Computed values

compound	space group	method	result
KBaZrTaO6	P4/nmm	DFT (r2SCAN)	volume of the conventional unit cell 277.0 Å³; number of formula units Z 2
MgPbZr2O6	Pmm2	DFT (PBEsol)	volume of the unit cell 142.2 Å³; number of formula units Z 1
C6H12S2	No. 2	PET-MAD-S 1.6+D3(BJ) (machine-learned potential)	cell volume 405.2 Å³; number of atoms in the cell 40
indium aluminum arsenide (In2AlAs3)	No. 119	LAK	cell volume 332.0 Å³; number of atoms in the cell 12
Pt2CuAl2 intermetallic	No. 156	PET-OMat-S (machine-learned potential)	unit-cell volume (Z = 1) 80.00 Å³; volume per atom 16.00 Å³
hafnium tantalum tungsten carbide (HfTa2WC4)	No. 160	DFT (LDA)	volume of the unit cell (hexagonal axes) 259.8 Å³; number of atoms in the cell 24
In2Al2PAs3	No. 8	DFT (r2SCAN)	conventional cell volume 396.9 Å³; number of formula units Z 2; volume per atom 24.81 Å³
3R-tungsten(IV) selenide	-	rev-vdW-DF2	volume of the unit cell (hexagonal axes) 185.9 Å³; number of formula units Z 3; volume per atom 20.66 Å³
Ti5Au	P4/mmm	PET-OMat-S (machine-learned potential)	cell volume V (6 atoms) 103.3 Å³
H2TiWO6	No. 146	PET-OMAD-S (machine-learned potential)	volume of the unit cell (hexagonal axes, 30 atoms) 250.3 Å³
lanthanum thorium arsenide (LaTh3As4)	No. 65	r²SCAN+rVV10	cell volume V 438.7 Å³; number of formula units Z 2; volume per atom 27.42 Å³
ZnTe (zinc telluride)	-	DFT (LDA)	volume of the unit cell (Z = 4) 213.6 Å³
ZnHfN	P4/nmm	DFT (r2SCAN)	cell volume (Z = 2) 80.52 Å³; volume per atom 13.42 Å³
B2 AuZn	No. 221	PET-OMAD-S (machine-learned potential)	volume of the unit cell 30.53 Å³; number of formula units Z 1; volume per atom 15.27 Å³
yttrium gallium oxide (YGa3O6)	No. 142	DFT (r2SCAN)	volume of the unit cell 1810 Å³; number of formula units Z 16
TiMo7 intermetallic	No. 229	DFT (r2SCAN)	volume of the unit cell (16 atoms) 249.1 Å³
Bi2(IO3)3(IO4)	No. 19	DFT (r2SCAN)	cell volume (Z = 4) 1210 Å³
HfTaN2	Pmmn	DFT (PBE)	unit-cell volume (Z = 2) 89.40 Å³; volume per atom 11.17 Å³
YBiH2O4	No. 6	DFT (PBEsol)	conventional cell volume (Z = 1) 92.82 Å³
SnSi4C5	I-4m2	MACE-MPA-0 (machine-learned potential)	unit-cell volume (20 atoms) 231.2 Å³
cesium americium oxide (Cs5AmO6)	No. 12	DFT (r2SCAN)	cell volume (Z = 2) 564.7 Å³; volume per atom 23.53 Å³
barium zirconium tin oxide (BaZrSnO5)	No. 15	rigid-ion Morse (force field)	cell volume V (32 atoms) 524.5 Å³
Hf3N4 (trihafnium tetranitride)	No. 63	DFT (r2SCAN)	cell volume V 332.4 Å³; number of formula units Z 4
Au2GaAsSe4	No. 82	PET-OMat-S+D3(BJ) (machine-learned potential)	unit cell volume 413.5 Å³; number of atoms in the cell 16